DFT results

r2SCAN predicts that NaUS4 (#166) has a volume of the unit cell (hexagonal axes, 18 atoms) of 415.3 Å³.

SG4 gives Zn2Cd2Se3Te (#6) a volume of the unit cell of 212.6 Å³ and a number of atoms in the cell of 8.

r2SCAN predicts that Mn2Co2IrPtGa2 (#115) has a volume of the unit cell (Z = 1) of 104.9 Å³.

PET-OMAD-S (machine-learned potential) gives GaSc3AlN5 (#8) a volume of the unit cell of 205.6 Å³ and a number of formula units Z of 2.

PBE gives CaMnN2 (R-3m) a volume of the unit cell (hexagonal axes) of 130.3 Å³, a number of atoms in the cell of 12 and a volume per atom of 10.86 Å³.

r2SCAN gives Sc3CuIn2 (#123) a volume of the unit cell of 123.3 Å³ and a number of atoms in the cell of 6.

r2SCAN gives InTlS2-III (P63/mmc) a volume of the unit cell (Z = 2) of 193.4 Å³.

PBEsol gives Cd3PdN (#221) a volume of the unit cell of 87.82 Å³ and a number of atoms in the cell of 5.